First-principles data

Au2MgSiO4 (C2/m) | TM | unit cell volume (Z = 2) 180.3 Å³ | volume per atom 11.27 Å³
GeO8Si2Sn (Immm, no. 71) | MS0 | unit cell volume 222.2 Å³ | number of atoms in the cell 24 | volume per atom 9.258 Å³
HfPb3O8 (Immm) | r2SCAN+rVV10 | unit cell volume (Z = 2) 325.2 Å³
Ge2PbSe3 (Cmcm, no. 63) | r2SCAN | unit cell volume (24 atoms) 600.5 Å³
B3Bi2Br3 (P1, no. 1) | r2SCAN+rVV10 | unit cell volume (Z = 4) 880.0 Å³ | volume per atom 27.50 Å³
N8Sn3Zr3 (R-3m, no. 166) | PBEsol | unit cell volume (hexagonal axes, 42 atoms) 562.4 Å³
ThRuHg (Cmcm) | r2SCAN | unit cell volume 271.1 Å³ | number of atoms in the cell 12
CuRhTi (I4mm, no. 107) | r2SCAN+rVV10 | unit cell volume 81.68 Å³ | number of formula units Z 2
BrPt (R-3m, no. 166) | r2SCAN+rVV10 | unit cell volume (hexagonal axes, Z = 6) 264.1 Å³ | volume per atom 22.01 Å³
Al2Ga3N6Sb (P3m1, no. 156) | PBE | unit cell volume 148.0 Å³ | number of formula units Z 1
AlCuLaZn2 (Imm2, no. 44) | PBEsol | unit cell volume 185.5 Å³ | number of formula units Z 2 | volume per atom 18.55 Å³
BaOSZn (Cmcm, no. 63) | r2SCAN | unit cell volume 312.5 Å³ | number of formula units Z 4 | volume per atom 19.53 Å³
MoNbPdZr (F-43m, no. 216) | SCAN | unit cell volume (Z = 4) 277.0 Å³
AsNiZn (Pmn2_1, no. 31) | PET-OMat-S (machine-learned potential) | unit cell volume (12 atoms) 179.7 Å³
F4MnTl (P-43m, no. 215) | PBEsol | unit cell volume 126.9 Å³ | number of atoms in the cell 6
Cs2In2Mg4P3 (I4/mmm, no. 139) | r2SCAN+rVV10 | unit cell volume 650.1 Å³ | number of atoms in the cell 22
Ge2STe (Cm) | PET-MAD-S 1.6 (machine-learned potential) (remark: doubtful: it relaxed to a cell whose proportions differ from the given one's by over 8%) | unit cell volume 199.4 Å³ | number of formula units Z 2
CdI2-type S2Si | r2SCAN+rVV10 | unit cell volume (Z = 1) 54.96 Å³
IrLiSiTi (F-43m, no. 216) | SCAN+rVV10 | unit cell volume 207.2 Å³ | number of atoms in the cell 16
In3IrSc4 (P4/mmm, no. 123) | r2SCAN+rVV10 | unit cell volume (8 atoms) 163.2 Å³ | volume per atom 20.40 Å³
Pt4TiPd3Si2Ge2 (I4mm) | PBEsol | unit cell volume 367.1 Å³ | number of atoms in the cell 24 | volume per atom 15.30 Å³
AuPdSi2Sr (F222, no. 22) | r2SCAN+SOC | unit cell volume 380.9 Å³ | number of atoms in the cell 20
N4W3 (I-43d, no. 220) | HSE06 | unit cell volume (Z = 4) 258.2 Å³
CuPd5Te (P4/mmm, no. 123) | r2SCAN | unit cell volume 114.9 Å³ | number of formula units Z 1 | volume per atom 16.41 Å³